compound	symmetry	experiment	theory	result
C4H12F2Ga2N2O8P2	P-1	-	r2SCAN+rVV10	elastic stiffness C44 23.3 GPa; elastic stiffness C55 24.5 GPa; elastic stiffness C66 26.2 GPa; elastic stiffness C14 2.8 GPa; elastic stiffness C15 -3.6 GPa; elastic stiffness C16 -3.6 GPa
cubic trivanadium silicide	-	density 5.67 g/cm³ (A15, fast-neutron irradiated, hydrostatic weighing)	r2SCAN meta-GGA	ρ_calc 5.87 g/cm3; energy relative to competing phases -38 meV/atom; atomisation energy per atom 5.18 eV atom⁻¹; electronic DOS g(EF) 1.21 per eV per atom